DFT results

## Hf3Mo2Pd (Cmmm)
r2SCAN meta-GGA results
shortest Hf–Mo bond length: 2.81 Å
shortest Hf–Pd bond length: 2.87 Å

## Ru2HfGe2 (#139), on the lattice of Co2HfGe2
HSE06 hybrid DFT results
average DOS within approximately ±0.2 eV of the Fermi level: 0.450 states/eV per atom